Q: What does r2SCAN+rVV10 give for BiSb (R-3m)?
A: The plasma energy ħω_p is 1.68 eV, the root-mean-square Fermi velocity is 7.66 ×10⁵ m/s, the electrical resistivity times electron MFP is 137 ×10⁻¹⁶ Ω m², the smallest principal plasma frequency is 1.60 eV, the ωp,max is 1.84 eV and the figure of merit ρλ along the optimal transport axis is 112 ×10⁻¹⁶ Ω m².

Q: What does r2SCAN meta-GGA give for the Ni-Pt-Zn compound NiPt₄Zn₃ (I4/mmm)?
A: The elastic constant C11 is 290 GPa, the elastic constant C12 is 160 GPa, the elastic constant C13 is 177 GPa, the elastic constant C33 is 240 GPa, the elastic constant C44 is 93.5 GPa and the elastic constant C66 is 109 GPa.

Task: estimate the r2SCAN meta-GGA result for barium gold sulfide (BaAu₂S₂) (I4₁/amd).
Answer: crystallographic density Dx 7.30 g/cm³, energy above the lowest-energy combination of other phases -59 meV per atom and atomisation energy per atom 4.06 eV per atom

Task: estimate the r2SCAN + SOC result for electron carriers in Mo-Al compound Mo₃Al₈ (C2/m) (remark: The undoped crystal's own electrons and holes change the coefficient by 10 μV/K or more up to 10²⁰ per cm³ at 300 K, up to 10²⁰ at 600 K and up to 10²⁰ at 900 K, and the second set's often at heavier doping and lower temperature too. Those values hang on the overlap, and on giving electrons and holes the same relaxation time. HSE06 gives these bands a gap of 0.18 eV).
Answer: Seebeck coefficient at 300 K and a carrier concentration of 1e+18 cm⁻³ -24 μV K⁻¹, Seebeck coefficient at 300 K and a carrier concentration of 1e+19 cm⁻³ -29 μV K⁻¹, Seebeck coefficient at 300 K and a carrier concentration of 1e+20 cm⁻³ -58 μV K⁻¹ and Seebeck coefficient at 300 K and a carrier concentration of 1e+21 cm⁻³ -21 μV K⁻¹

Q: What does r2SCAN + SOC give for electrons in TiFe (Pm-3m) (remark: The undoped crystal's own electrons and holes change the coefficient by 10 μV/K or more up to 10²¹ per cm³ at 300 K, up to 10²¹ at 600 K and up to 10²¹ at 900 K, and the second set's often at heavier doping and lower temperature too. Those values, of which some even have their sign reversed, hang on the overlap, and on giving electrons and holes the same relaxation time. HSE06 gives these bands no gap)?
A: The Seebeck coefficient at 900 K and a carrier concentration of 1e+18 cm⁻³ is 12 μV K⁻¹, the Seebeck coefficient at 900 K and a carrier concentration of 1e+19 cm⁻³ is 12 μV K⁻¹, the Seebeck coefficient at 900 K and a carrier concentration of 1e+20 cm⁻³ is 12 μV K⁻¹ and the Seebeck coefficient at 900 K and a carrier concentration of 1e+21 cm⁻³ is 9 μV K⁻¹.

Task: estimate the r2SCAN+rVV10 result for Cs2InSb (Amm2).
Answer: effective mass of electrons along the crystallographic a axis 0.61 m_e, b-axis electron effective mass 0.74 m_e and electron effective mass along c 1.9 m_e

Q: What does r2SCAN meta-GGA give for KScSeS (R3m) (at 300 K)?
A: The median mean free path Λ of thermal energy carriers is 15 nm, the median group velocity of heat-carrying phonons is 2.5 km/s and the median phonon scattering time for heat-carrying modes is 6.0 ps.

Q: What does PET-MAD-S 1.6 (machine-learned potential) give for the Sr-La-Cu-In compound SrLaCuIn (F-43m)?
A: The lowest zone-centre optic mode frequency (negative when imaginary) is 28.28 1/cm.